Ti2Co3NiAl6 (space group No. 107), pressurized to 3 GPa | r²SCAN | lowest optical phonon frequency at Γ (imaginary shown as negative): 160.4 cm^-1
BaGaAlO4 (space group No. 5) | r²SCAN | upper limit of the energy barrier to polarisation reversal: 239 meV atom⁻¹ | potential-well depth of the polar phase (upper limit): 142 meV atom⁻¹ | upper bound on the ideal switching field: 402 MV/cm | total-energy difference E(nonpolar reference) − E(polar): 142 meV atom⁻¹
Na2AcLuSe4 (space group No. 10) | optB86b-vdW | E_f: -1.69 eV/atom
NaTi2(PO4)3 (space group No. 167) | r²SCAN | shortest P–O distance: 1.53 Å | shortest Ti–O distance: 1.91 Å | shortest Na–O distance: 2.43 Å
TbVO3 (space group Pnma) | r²SCAN | V/N: 11.3 Å³/atom
TiV3 (100) surface (space group No. 129), 8.9 Å thin film | PBEsol | N(E) within ~0.2 eV of E_F: 1.289 states/eV per atom
hexagonal V2AlC(0001) on rhombohedral InF3(0001) | r2SCAN+rVV10 (remark: this method failed a lab check: work of separation) | separation work: 2.44 J/m^2
Hf2CN (space group No. 123) | r²SCAN | electric field gradient V_zz at C: 0.15 ×10²¹ V/m² | C quadrupolar asymmetry parameter η_Q: 0.00 | electric field gradient V_zz at N: -0.43 ×10²¹ V/m² | N quadrupolar asymmetry parameter η_Q: 0.00 | magnitude of the N quadrupole coupling constant: 0.210 MHz | N NQR frequency ν_NQR (highest line): 0.158 MHz
Pd2ZnSi2 (space group C2/m) | r²SCAN | E_f: -0.36 eV/atom
Ag3Au (space group I4/mmm) | r²SCAN | Bader volume averaged over Ag sites: 16.5 Å^3 | Bader volume averaged over Au sites: 19.9 Å^3
Sr4Pt3P (space group No. 25) | r²SCAN | N(E) within ~0.2 eV of E_F: 0.260 states/eV per atom | G_VRH: 26.05 GPa | aggregate Young's modulus Y (VRH): 66.76 GPa | Hill-averaged Poisson ratio: 0.281 | longitudinal sound velocity v_l (polycrystalline): 3.383 km s⁻¹ | polycrystalline shear wave velocity: 1.866 km s⁻¹
Y8NiZn2 (space group C2/m) | r²SCAN (remark: metallic, and in good metals electrons carry most of the heat) | bulk/shear modulus ratio: 2.45 | longitudinal speed of sound: 3.94 km s⁻¹ | transverse sound velocity: 2.03 km s⁻¹ | average sound velocity: 2.27 km s⁻¹ | T_Debye: 226 K | amorphous limit of the lattice thermal conductivity: 0.50 W/mK
BaNiNpO6 (space group No. 5) | r2SCAN+U | theoretical band-gap energy: 1.08 eV
wadsleyite (Mg2SiO4) (space group Imma), electrons | r2SCAN with spin–orbit coupling | S at carrier concentration 1e+18 cm⁻³ and T = 600 K: -468 μV K⁻¹ | S at carrier concentration 1e+19 cm⁻³ and T = 600 K: -273 μV K⁻¹ | S at carrier concentration 1e+20 cm⁻³ and T = 600 K: -106 μV K⁻¹
NaYTl2Cl6 (10-10) surface (space group No. 148), 8.7 Å thin film | PBEsol | theoretical band-gap energy: 3.57 eV
Ba2SnS4 (110) surface (space group No. 14) | r²SCAN | γ_surf: 0.29 J/m^2